When Cs2AgIrCl6 (#225) is calculated with PBEsol, the heat of formation is -1.17 eV atom⁻¹.
We ran r2SCAN+rVV10 on Y2Te2S (#72) and found that its elastic modulus c44 is 14.5 GPa, its elastic modulus c55 is 25.0 GPa and its elastic modulus c66 is 17.6 GPa.